Computed values

Within MACE-MPA-0 (machine-learned potential), V$_{2}$ZrS$_{4}$ (Cm) is found to have an E$_{form}$ of -1.16 eV atom⁻¹.

Within rVV10, C$_{18}$Br$_{2}$F$_{10}$N$_{2}$S$_{2}$ (P2$_{1}$/c) (under an applied pressure of 4 GPa) is found to have a calculated bandgap energy of 1.68 eV.

IrCoSr$_{2}$O$_{6}$ (P$\bar{1}$) was studied in r²SCAN+U, where its Co 3d orbital occupancy per atom equals 7.1, its band center ε_3d − E$_{VBM}$ of occupied Co states equals -3.14 eV, its Ir 5d orbital occupancy per atom equals 6.1, its band center ε_5d − E$_{VBM}$ of occupied Ir states equals -5.20 eV, its O 2p orbital occupancy per atom equals 5.1 and its band center ε_2p − E$_{VBM}$ of occupied O states equals -3.08 eV.

Within r²SCAN, ScIrZn (Cmcm) is found to have a real permittivity ε′ at 633 nm of -1.7 and an imaginary part of the dielectric function at 633 nm of 15.

Ni3Zn2Al2 (R-3m) was studied in r²SCAN, where its real permittivity ε′ at 633 nm equals -12 and its imaginary part of the dielectric function at 633 nm equals 14.

Al$_{15}$AuCu$_{4}$La$_{5}$ (I4mm) was studied in r²SCAN, where its G-modulus equals 56.8 GPa, its Young's modulus of elasticity equals 140 GPa, its ν equals 0.23, its mass density equals 5.19 g/cc, its bulk modulus of elasticity equals 86.9 GPa and its Ranganathan–Ostoja-Starzewski anisotropy index equals 0.32.

Within r²SCAN, Al$_{2}$LiPN$_{4}$ (Pmn2$_{1}$) is found to have an E$_{form}$ of -1.32 eV atom⁻¹.

Sn$_{3}$AuBa (I4mm) was studied in r²SCAN, where its unscreened plasma energy ħω_pl equals 4.5 eV, its v$_{F}$,rms equals 0.98 ×10⁶ m/s, its logarithmic moment ω$_{ln}$ of the Eliashberg function equals 8.6 meV, its α²F(ω)/ω-weighted RMS phonon energy equals 11 meV, its EPC constant λ × second moment of the phonon energy ⟨ω²⟩ equals 38 meV² and its phonon energy at which the cumulative electron-phonon coupling λ(ω) reaches half its total equals 8.5 meV.

Within PET-OMat-S (machine-learned potential), Te incorporated on the Se sublattice (site 3 of 4) in Mo$_{3}$TaS$_{4}$Se$_{4}$ (P1) (site fraction 1/8) (remark: doubtful: it includes the strain energy of another functional's geometry) is found to have a ΔE$_{sub}$ of 0.56 eV.

Within r²SCAN+rVV10, SrLaAgTeSe2 (Cmcm) is found to have an E$_{form}$ of -1.67 eV atom⁻¹.

Ti3Cu2Ga (P4/mmm) was studied in r²SCAN, where its 11 component of the elastic stiffness tensor in Voigt notation equals 203 GPa, its 12 component of the elastic stiffness tensor in Voigt notation equals 67.6 GPa, its 13 component of the elastic stiffness tensor in Voigt notation equals 113 GPa, its 33 component of the elastic stiffness tensor in Voigt notation equals 185 GPa, its 44 component of the elastic stiffness tensor in Voigt notation equals 97.2 GPa and its 66 component of the elastic stiffness tensor in Voigt notation equals 45.9 GPa.

Al incorporated on the Mg sublattice in Os$_{2}$Mg$_{4}$LiH$_{13}$ (P6$_{3}$/mmc) (defect on 4e at 0, 0, 0.15, at the chemical potentials of the phases the host would decompose to) was studied in r²SCAN with HSE06 band edges (remark: further charges may be stable), where its E$_{form}$ (E$_{F}$ at midgap) equals 1.48 eV.